- Zn4P6N12S [I-43m], O substituting for N (ON), atomic chemical potentials pinned by the products of host decomposition: r2SCAN with HSE06 band edges ΔHf (EF = E_VBM + Eg/2) 0.99 eV
- La3Cu3Bi4 [I-43d], V on Cu's site, in the growth that favours it most: r2SCAN+rVV10 with HSE06 band edges (remark: further charges may be stable) ΔHf (EF = E_VBM + Eg/2) 1.57 eV
- ordered GaAs0.25P0.75 [P-43m], O substituting for P (OP), in the growth environment that most promotes this defect: r2SCAN with HSE06 band edges ΔHf (EF = E_VBM + Eg/2) 2.23 eV
- half-Heusler HfCoSb, C substituting for Sb (CSb), in the growth environment that most promotes this defect: r2SCAN with HSE06 band edges ΔHf (EF = E_VBM + Eg/2) 5.34 eV
- WMoSe4 [Cmm2], N on Se's site, site 4e at 0 0.38 0.83, in the growth that favours it most: r2SCAN+rVV10 with HSE06 band edges ΔHf (EF = E_VBM + Eg/2) 1.09 eV
- orthorhombic SnSe [Pnma], vacancy on the Se sublattice (VSe), in the growth environment that most promotes this defect: r2SCAN+rVV10 with HSE06 band edges (remark: further charges may be stable) ΔHf (EF = E_VBM + Eg/2) 1.43 eV
- α-AgI3O8, Ag self-interstitial (Ag_i), atomic chemical potentials pinned by the products of host decomposition: r2SCAN with HSE06 band edges ΔHf (EF = E_VBM + Eg/2) 1.37 eV
- bixbyite In2O3, Mg substituting for In (MgIn), Wyckoff position 24d at (0.28, 0, 0.25), chemical potential limit that minimizes the defect formation energy: r2SCAN with HSE06 band edges ΔHf (EF = E_VBM + Eg/2) 1.62 eV
- MgO [Fm-3m], C substituting for O (CO), in the growth environment that most promotes this defect: r2SCAN with HSE06 band edges ΔHf (EF = E_VBM + Eg/2) 4.03 eV
- BaGaAlTe4 [P4/nbm], La substituting for Ba (LaBa), in the growth environment that most promotes this defect: r2SCAN+rVV10 with HSE06 band edges ΔHf (EF = E_VBM + Eg/2) 0.11 eV
- CdO [Fm-3m], interstitial O, in the growth that favours it most: r2SCAN with HSE06 band edges (remark: further charges may be stable) ΔHf (EF = E_VBM + Eg/2) 2.77 eV
- Mg4Te3S [Pmn21], N on S's site, in the growth that favours it most: r2SCAN+rVV10 with HSE06 band edges (remark: further charges may be stable) ΔHf (EF = E_VBM + Eg/2) 0.71 eV
- Sr2Si2Se5 [P21/c], vacancy on the Sr sublattice (VSr), site 4e, (x, y, z) = (0.02, 0.16, 0.47), μ limit with the lowest defect E_form: r2SCAN+rVV10 with HSE06 band edges (remark: further charges may be stable) ΔHf (EF = E_VBM + Eg/2) 0.78 eV
- zinc-blende CdSe, As substituting for Se (AsSe), in the growth environment that most promotes this defect: r2SCAN+rVV10 with HSE06 band edges ΔHf (EF = E_VBM + Eg/2) 0.93 eV
- ZnInGaO4 [R3m], Y substituting for Ga (YGa), in the growth environment that most promotes this defect: r2SCAN with HSE06 band edges ΔHf (EF = E_VBM + Eg/2) 1.20 eV
- Ba2BiInSe5 [Cmc21], In on the Bi site (InBi), in the growth environment that most promotes this defect: r2SCAN+rVV10 with HSE06 band edges (remark: further charges may be stable) ΔHf (EF = E_VBM + Eg/2) 0.27 eV
- BaNbSbO6 [P-31c], K substituting for Ba (KBa), in the growth environment that most promotes this defect: r2SCAN with HSE06 band edges ΔHf (EF = E_VBM + Eg/2) 0.98 eV
- CdZnSe2 [R3m], Zn vacancy, in the growth that favours it most: r2SCAN+rVV10 with HSE06 band edges ΔHf (EF = E_VBM + Eg/2) 1.26 eV
- Ca2PtSnO6 [P21/c], Ca on Pt's site, in the growth that favours it most: r2SCAN with HSE06 band edges (remark: further charges may be stable) ΔHf (EF = E_VBM + Eg/2) 1.60 eV
- BaSiN2 [Cmce], Si on the N site (SiN), 8f site at (0, 0.1, 0.42), most favorable growth conditions for the defect: r2SCAN with HSE06 band edges (remark: further charges may be stable) ΔHf (EF = E_VBM + Eg/2) 4.30 eV
- CdGaSbSe [R3m], O substituting for Sb (OSb), in the growth environment that most promotes this defect: r2SCAN+rVV10 with HSE06 band edges ΔHf (EF = E_VBM + Eg/2) 2.60 eV
- double perovskite NaCa2IO6, Na self-interstitial (Na_i), atomic chemical potentials pinned by the products of host decomposition: r2SCAN with HSE06 band edges (remark: further charges may be stable) ΔHf (EF = E_VBM + Eg/2) 1.85 eV
- double perovskite Ba2MgMoO6, Dy substituting for Ba (DyBa), in the growth environment that most promotes this defect: r2SCAN with HSE06 band edges (remark: further charges may be stable) ΔHf (EF = E_VBM + Eg/2) 0.17 eV
- Rb4Mg3H10 [Cmce], vacancy on the Rb sublattice (VRb), 8f site at (0, 0.24, 0.1), in equilibrium with the host's decomposition products: r2SCAN with HSE06 band edges ΔHf (EF = E_VBM + Eg/2) 1.94 eV
- BaSrCu2Se2F2 [P4mm], vanadium substituting for Cu, in the growth environment that most promotes this defect: r2SCAN with HSE06 band edges ΔHf (EF = E_VBM + Eg/2) 2.99 eV
- AgInTeS [Cc], Mg substituting for In (MgIn), in the growth environment that most promotes this defect: r2SCAN+rVV10 with HSE06 band edges ΔHf (EF = E_VBM + Eg/2) 0.93 eV
- C20H4F10O6 [P21/c], vacancy on the H sublattice (VH), site 4e, (x, y, z) = (0.15, 0.67, 0.42), μ limit with the lowest defect E_form: r2SCAN+rVV10 with HSE06 band edges ΔHf (EF = E_VBM + Eg/2) 0.70 eV
- SrAl2GeO6 [C2/c], Li substituting for Sr (LiSr), in the growth environment that most promotes this defect: r2SCAN with HSE06 band edges (remark: further charges may be stable) ΔHf (EF = E_VBM + Eg/2) 1.37 eV
- Sr2MgSb2 [Cmc21], Ni substituting for Mg (NiMg), in the growth environment that most promotes this defect: r2SCAN+rVV10 with HSE06 band edges ΔHf (EF = E_VBM + Eg/2) 1.13 eV
- Sr3Al2As4 [C2/c], vacancy on the Sr sublattice (VSr), 8f site at (0.12, 0.37, 0.54), most favorable growth conditions for the defect: r2SCAN+rVV10 with HSE06 band edges (remark: further charges may be stable) ΔHf (EF = E_VBM + Eg/2) 0.72 eV
- SrLaMgTaO6 [Pc], Al substituting for Mg (AlMg), in the growth environment that most promotes this defect: r2SCAN with HSE06 band edges (remark: further charges may be stable) ΔHf (EF = E_VBM + Eg/2) -0.81 eV
- ordered GaSb0.75As0.25 [I-42m], As on the Ga site (AsGa), in the growth environment that most promotes this defect: r2SCAN+rVV10 with HSE06 band edges (remark: further charges may be stable) ΔHf (EF = E_VBM + Eg/2) 1.91 eV